Simulation summary

Crystal & Space group & Case & Method & Energy of oxygen adsorption with the revised Perdew–Burke–Ernzerhof (RPBE) functional [eV] \\
\hline
VPt$_2$Be(001) surface & P4/mmm & slab: large & RPBE & -1.26 \\